DFT results

Compound  Symmetry  Case  Functional  Remark  Result
Ge$_{3}$Si$_{13}$  P1, No. 1  CB electrons  r2SCAN+SOC  The undoped crystal's own electrons and holes change the coefficient by 10 μV/K or more up to 10¹⁹ per cm³ at 900 K, and the second set's often at heavier doping and lower temperature too. Those values hang on the gap, and on giving electrons and holes the same relaxation time. r2SCAN usually makes a gap too narrow. HSE06 gives these bands a gap of 1.06 eV  (S²σ/τ)_max at room temperature 16 ×10¹⁰ W/(m K² s); (S²σ/τ)_max at T = 600 K 40 ×10¹⁰ W/(m K² s); (S²σ/τ)_max at T = 900 K 69 ×10¹⁰ W/(m K² s)
C$_{6}$H$_{6}$CaCl$_{2}$N$_{2}$O  Pc, No. 7  CB electrons  r2SCAN+SOC  -  (S²σ/τ)_max at room temperature 5.1 ×10¹⁰ W/(m K² s)
GaSiO$_{3}$  P$\bar{3}$1m, No. 162  CB electrons  r2SCAN+SOC  -  peak relaxation-time-normalized power factor at room temperature with S at least 100 μV K⁻¹ in absolute value 2.7 ×10¹⁰ W/(m K² s); peak relaxation-time-normalized power factor at 600 K with S at least 100 μV K⁻¹ in absolute value 25 ×10¹⁰ W/(m K² s)
GaSnO$_{4}$B  Pnma, No. 62  holes in the valence band  r2SCAN+SOC  -  (S²σ/τ)_max at room temperature 6.6 ×10¹⁰ W/(m K² s); (S²σ/τ)_max at T = 600 K 17 ×10¹⁰ W/(m K² s); (S²σ/τ)_max at T = 900 K 27 ×10¹⁰ W/(m K² s)